DFT results

* Cu₄CoSi₂S₇ (C2): PBE0-1/3 (remark: not the ground state) total magnetization 3.00 μB per formula unit
* Gd2Cr3Co14 (R-3m): PBE+U (remark: another spin order may be lower) magnetic moment 1.54 μB per formula unit
* RbNaNpCl₆ (P-31c): r2SCAN+U total magnetic moment per formula unit 3.00 μB
* Zn₈Al₇SbAs₈S₈ (R3m): r2SCAN total magnetization 0.00 μB per formula unit
* AlRh₂V₃O₁₂ (C2/m): r2SCAN magnetic moment per formula unit 0.00 μB
* Sr₂Li₂CoO₂S₂ (I4/mmm): r2SCAN (remark: another spin order may be lower) total spin moment per formula unit 2.35 μB
* NbAgCo₄ (F-43m): HSEsol (remark: doubtful) magnetic moment 6.29 μB per formula unit
* Ti3InN (Pm-3m): r2SCAN total magnetic moment 0.00 μB per formula unit
* Mn₄OsGe (Cmmm): r2SCAN+rVV10 (remark: another spin order may be lower) total magnetization 13.78 μB per formula unit
* V₂TeI₂ (P-3m1): r2SCAN+rVV10 total magnetization 0.00 μB per formula unit
* Na₂ZnSe₂ (Ibam): r2SCAN+rVV10 magnetic moment 0.00 μB per formula unit
* VPtS₂Se₂ (P-3m1): LDA (VWN) (remark: another spin order may be lower) net moment per formula unit 1.24 μB
* BaSrHg4 (Immm): r2SCAN net moment per formula unit 0.00 μB
* LiYTe₂ (R-3m): r2SCAN total spin moment per formula unit 0.00 μB
* wurtzite-derived BeSiN₂: HSE06 total magnetic moment 0.00 μB per formula unit
* Sr₂(VO)₃(SeO₃)₅ (Pnma): PBE+U (remark: in its own antiferromagnetic order) net moment per formula unit 0.00 μB